Within DFT (r2SCAN), dizirconium carbide (space group P4$_2$/mnm, No. 136) is found to have a lattice constant a of 5.504 Å, a lattice constant c of 3.406 Å, a density of 6.258 g/cm³ and a mean distance to the nearest neighbour of 2.318 Å.
calcium metagermanate perovskite(100) surface (space group Pnma, No. 62) (10.6 Å film) was studied in DFT-PBEsol, where its surface electron affinity equals 4.56 eV.
Within DFT (r2SCAN), double perovskite Ba$_2$LuRuO$_6$ (at 300 K) is found to have a frequency below which heat is carried in 100 nm grains (50%) of 125 cm-1 and a frequency below which heat is carried in 100 nm grains (90%) of 216 cm-1.
Within DFT (r2SCAN), Hf$_4$Rh$_5$In (space group P4/mmm, No. 123) is found to have an electrons per atom (filled shells, In 5p) of 2.1 and a band centre from the Fermi level (filled shells, In 5p) of -4.02 eV.